Computed values

pyrite-type PtAs$_{2}$
functional: r2SCAN
lattice vibrational free energy at 50 K: 36 meV per atom
lattice vibrational free energy at 100 K: 33 meV per atom
lattice vibrational free energy at 200 K: 18 meV per atom
lattice vibrational free energy at 298 K: -8 meV per atom
lattice vibrational free energy at 600 K: -129 meV per atom
lattice vibrational free energy at 1000 K: -349 meV per atom

HfMo$_{4}$ (R$\bar{3}$m, No. 166)
functional: r2SCAN
lowest zone-center optical phonon frequency (negative if imaginary): 164.4 cm⁻¹

ordered Ca$_{3}$Mg$_{1.5}$Zn$_{0.5}$ (P2$_{1}$/m, No. 11)
functional: r2SCAN
density of states at the Fermi level: 0.78 per eV per atom

ordered Mg$_{0.5}$Hg$_{0.5}$Se (Pna2$_{1}$, No. 33)
functional: r2SCAN+rVV10
cell volume per atom: 27.5 Å³ per atom

Sn$_{6}$Sb$_{2}$AsTe$_{3}$ (C2/m, No. 12)
functional: r2SCAN+rVV10
G-modulus: 21.0 GPa
modulus of elasticity: 55.8 GPa
Poisson's ratio (μ): 0.33
crystallographic density D$_{x}$: 6.78 g/cm3
bulk modulus −V(∂P/∂V): 54.9 GPa
universal anisotropic index: 1.4

Suzuki-type Li$_{6}$VCl$_{8}$
functional: r2SCAN+U
Li phonon band center: 233 cm⁻¹
V phonon band center: 211 cm⁻¹
Cl phonon band center: 161 cm⁻¹